Calculations on Pt₃CaO₆ [Cmmm] with r2SCAN yield a NN Pt–O separation of 1.99 Å and a NN Ca–O separation of 2.31 Å.
Calculations on C₁₄H₁₂N₂O₅S [P2₁] with r2SCAN+rVV10 shifted to the HSE06 gap yield a refractive index for 589 nm light polarised at an angle of 35° to the a-axis of 1.79, a refractive index n_b at 589 nm of 1.84 and a principal refractive index at 589 nm (axis inclined 23° to c) of 1.98.
With r2SCAN, we obtain for Li15(NH)7(NH2) [Pc] a conduction-band density-of-states effective mass of 0.60 m_e, a CB effective density of states at 300 K of 1.2e+19 cm^-3, an energy of the next conduction band above the lowest one of 0.63 eV, an effective hole mass of 4.9 m_e, a valence-band density-of-states effective mass of 4.1 m_e and an effective density of states in the valence band at 300 K of 2.1e+20 cm^-3.
Calculations on a film of hexagonal molybdenum disulfide (0001) on lithium orthoniobate (110) with r2SCAN+rVV10 yield a work of interfacial separation of 0.291 J/m2, a shortest nearest-neighbour distance across the interface of 2.75 Å and an interface dipole potential step ΔV of 0.0687 eV.
Calculations on CuEuP [P6₃/mmc] with r2SCAN yield a magnetic moment of 2.34 μ_B/atom.
Calculations on VMnNaO₄ [Pnma] with r2SCAN+U yield a maximum magnetic moment on an individual atom of 4.13 Bohr magnetons, a spontaneous magnetization of 0.00 T and a lowest energy among non-FM spin configurations, referenced to FM of -5 meV per magnetic atom.
With r2SCAN, we obtain for Zn₆PtRh [Pmm2] an unscreened free-electron (Drude) plasma energy of 5.93 eV, a minimum unscreened plasma energy over polarizations of 4.33 eV, an energy of the lowest-lying plasmon of 14.53 eV, a Q_LSP (−ε′/ε″) at 633 nm of 0.52, a percentage of solar radiation absorbed by an opaque slab of 35 % and a T_lum (film thickness 10 nm) of 28 %.
Calculations on Pt₃MgSr₂As₄ [P-4m2] with r2SCAN yield a colour parameter L* of 66, an a* value of 2, a CIELAB b* (+ yellow, − blue) of 5 and a metric chroma C*_ab of 5.
With r2SCAN+rVV10, we obtain for C₁₁H₁₄N₂OS [P-1] an atomic volume of 9.1 A^3/atom.
Calculations on the La-Ti pair (La(Hf)–Ti(Hf)) in HZO (HfZrO₄) [Pc] (ordered alloy) with HSE06 yield an association energy (> 0 is attractive) for La(Hf)× + Ti(Hf)× -> (La(Hf)-Ti(Hf))× of 0.34 eV, an association energy (> 0 is attractive) for La(Hf)′ + Ti(Hf)× -> (La(Hf)-Ti(Hf))′ of 0.26 eV, an association energy (> 0 is attractive) for La(Hf)′ + Ti(Hf)′ -> (La(Hf)-Ti(Hf))′′ of -0.05 eV and an association energy (> 0 is attractive) for La(Hf)′ + Ti(Hf)′′ -> (La(Hf)-Ti(Hf))′′′ of -0.19 eV.
With r2SCAN, we obtain for diffusion of interstitial Hf in zinc telluride (ZnTe) (charge state +1, unpaired electrons: 3) (remark: The search reached its limit of time before it had tried every likely hop, so a lower path is likelier than usual; If the spin changes on the way, to 1 unpaired electrons, the barrier in r2SCAN could be as low as 0.99 eV) a migration energy (E_m) for three-dimensional transport of 1.61 eV.
Calculations on Nb₂AgF₁₂ [P-1] with r2SCAN+rVV10 yield a dE_g/dP of -59.3 meV/GPa, a calculated band gap volume deformation potential of 1.20 eV, a calculated volume deformation potential of the minimum direct band gap of 1.21 eV, a fractional change in magnetic moment per fractional change in volume of 0.03 and a bulk modulus of elasticity of 20.3 GPa.
Calculations on YbEuH₂I₂ [P4mm] with r2SCAN+U yield a mean Eu spin magnetic moment including the spin polarization it induces of 6.98 Bohr magnetons.
Calculations on a Nd-for-Mg substitution in chalcopyrite magnesium silicon arsenide [I-42d] with HSE06 (remark: 4f levels left out) yield a (+/0) defect level above the top of the valence band of 1.74 eV and a (+/0) defect level below the bottom of the conduction band of 0.07 eV.
With r2SCAN+rVV10, we obtain for LiYUSe4 [Imma] an electron effective mass along [001] of 3.6 m_e, an electron effective mass along [010] of 4.5 m_e and an effective mass of electrons along the crystallographic a axis of 7.0 m_e.
Calculations on KTlWS4 [P21/m] with r2SCAN+rVV10 yield a ΔE_f of -0.85 eV/atom.